Computed values

HgZnCdSSe$_{2}$ [P1, triclinic]; PET-OMat-S+D3(BJ) (machine-learned potential); unit cell volume (Z = 1) 153.6 Å³
CsPbBr$_{2}$Cl [P4/mmm, tetragonal]; AM05; unit-cell volume (Z = 1) 196.9 Å³
ordered Ti$_{3}$In$_{0.5}$Ga$_{0.5}$O [Amm2, orthorhombic]; PBEsol; unit-cell volume (20 atoms) 277.5 Å³; volume per atom 13.88 Å³
Rh$_{3}$Sn$_{3}$Ge$_{4}$ [Im$\bar{3}$m, cubic]; r2SCAN; unit cell volume (40 atoms) 729.6 Å³
LiNpCu$_{2}$P$_{2}$ [P$\bar{3}$m1, trigonal]; r2SCAN; unit cell volume 91.62 Å³; number of atoms in the cell 6
VRu$_{3}$ [P6$_{3}$/mmc, hexagonal]; optB88-vdW; cell volume 110.3 Å³; number of atoms in the cell 8
Cs$_{4}$RbCuO$_{2}$Te [P4/mmm, tetragonal]; r2SCAN; cell volume V 330.9 Å³; number of atoms in the cell 9; volume per atom 36.77 Å³
BaAl$_{4}$Se$_{7}$ [Pc, monoclinic]; r²SCANh; conventional cell volume (24 atoms) 641.3 Å³
rock-salt ScAs [Fm$\bar{3}$m, cubic]; LDA; volume of the conventional unit cell 153.8 Å³; number of atoms in the cell 8
CsCl-type RuTi; PET-OMat-S (machine-learned potential); volume of the conventional unit cell (Z = 1) 29.24 Å³; volume per atom 14.62 Å³
ordered Sn$_{0.4}$Ge$_{0.2}$Si$_{0.4}$ [Imm2, orthorhombic]; PBEsol; unit cell volume 517.9 Å³; number of atoms in the cell 20
SnS$_{2}$ [Fdd2, orthorhombic]; PBEsol; volume of the unit cell 660.3 Å³; number of atoms in the cell 24